Computed values

With DFT (r2SCAN), we obtain for NbMo2B4 (Immm) a cell volume of 137.6 Å³ and a number of atoms in the cell of 14.
With DFT (r2SCAN), we obtain for hexagonal lithium iodide a conventional cell volume (Z = 2) of 132.0 Å³.
Calculations on Cd4S3Se (Cm) with OFR2 yield a cell volume V (16 atoms) of 411.6 Å³.
With DFT (r2SCAN), we obtain for BaHfSi3O9 (P-6c2) a unit cell volume (28 atoms) of 398.2 Å³.
With rMS-RPBEl, we obtain for BaZn2PtAu (I4mm) a unit-cell volume (10 atoms) of 219.7 Å³ and a volume per atom of 21.97 Å³.
Calculations on Hf4RhAg (P4/mmm) with hybrid DFT (HSE06) yield a unit cell volume of 118.9 Å³ and a number of atoms in the cell of 6.
Calculations on In2PtAg (P4/mmm) with optB88-vdW yield a unit cell volume of 78.40 Å³ and a number of formula units Z of 1.
With DFT (r2SCAN), we obtain for Pb3STe2 (P-3m1) a unit cell volume of 191.5 Å³ and a number of atoms in the cell of 6.
Calculations on YScInN3 (P3m1) with PET-OMAD-S (machine-learned potential) yield a volume of the unit cell (Z = 1) of 75.80 Å³.
With PBE+U, we obtain for layered Li2MnO3 a unit cell volume of 205.9 Å³, a number of formula units Z of 4 and a volume per atom of 8.580 Å³.
Calculations on BaTiTa2O8 (C2/m) with DFT-PBEsol yield a conventional cell volume (Z = 2) of 396.9 Å³.
With DFT-PBEsol, we obtain for Ta3MoC4 (Pm-3m) a cell volume V of 85.94 Å³, a number of formula units Z of 1 and a volume per atom of 10.74 Å³.
Calculations on CaCuAs (P-6m2) with DFT (r2SCAN) yield a unit cell volume of 60.67 Å³, a number of atoms in the cell of 3 and a volume per atom of 20.22 Å³.
With r2SCAN+rVV10, we obtain for NiTe2Se2 (C2/m) a cell volume (10 atoms) of 253.3 Å³ and a volume per atom of 25.33 Å³.
With PBE+D3, we obtain for Sr2Zn4TlIn (R-3m) a unit cell volume (hexagonal axes) of 558.8 Å³ and a number of atoms in the cell of 24.
Calculations on Ti6CoGa2 (P-62m) with MACE-MPA-0 (machine-learned potential) yield a volume of the conventional unit cell of 141.9 Å³, a number of atoms in the cell of 9 and a volume per atom of 15.76 Å³.
Calculations on CsHClF (Ima2) with DFT (r2SCAN) yield a unit cell volume of 372.3 Å³ and a number of atoms in the cell of 16.
With DFT-PBE, we obtain for RuCo2Al (Fm-3m) a conventional cell volume (16 atoms) of 200.9 Å³.
Calculations on alpha-ZnP2 (P43212) with PET-MAD-S 1.6 (machine-learned potential) yield a unit-cell volume (Z = 8) of 472.4 Å³.
With optB88-vdW, we obtain for TiNb6Ga (Amm2) a unit cell volume of 283.7 Å³ and a number of atoms in the cell of 16.
Calculations on Mg (C2/m) with EAM (force field) yield a unit cell volume (6 atoms) of 136.5 Å³.
With r2SCAN+rVV10, we obtain for CrZrSe3F (P21/m) a volume of the conventional unit cell (Z = 2) of 265.9 Å³ and a volume per atom of 22.16 Å³.
Calculations on Cr2BiTe6 (P-31m) with r2SCAN+rVV10 yield a unit-cell volume of 256.7 Å³ and a number of formula units Z of 1.
With SevenNet-0+D3(BJ) (machine-learned potential), we obtain for Cd2Zn4SOTe4 (C2) a conventional cell volume (24 atoms) of 608.2 Å³ and a volume per atom of 25.34 Å³.